DFT results

With r2SCAN, we obtain for RbIBr6 [R-3m] a unit cell volume (hexagonal axes, 24 atoms) of 932.0 Å³.

With PBE, we obtain for WFeCo2P2 [Pmc2_1] a unit cell volume (Z = 2) of 139.7 Å³ and a volume per atom of 11.65 Å³.

Calculations on Na2ScBO4 [I-4] with r2SCAN yield a unit cell volume of 187.4 Å³ and a number of atoms in the cell of 16.

With Stillinger-Weber (force field), we obtain for Cd3SSeTe [P3m1] a unit cell volume of 171.8 Å³ and a number of formula units Z of 1.

With PET-OMat-S (machine-learned potential), we obtain for TaRuNiSi3 [R3m] a unit cell volume (hexagonal axes, 18 atoms) of 275.3 Å³ and a volume per atom of 15.30 Å³.

Calculations on Rb2CdZnP2 [P-6m2] with HSE06 yield a unit cell volume of 172.3 Å³ and a number of formula units Z of 1.

Calculations on silver selenide [P-3m1] with r2SCAN+rVV10 yield a unit cell volume (3 atoms) of 60.46 Å³ and a volume per atom of 20.15 Å³.

With r2SCAN, we obtain for La2Y3Sb3As [P6_3/mcm] a unit cell volume (18 atoms) of 515.3 Å³.